Compound; Symmetry; Method; Largest atomic moment [μB]; Magnetisation [T]; Lead of parallel spins over the best other order [meV per magnetic atom]
Ag3F14Ti2; P-1; r2SCAN+U; 0.48; 0.00; -36.5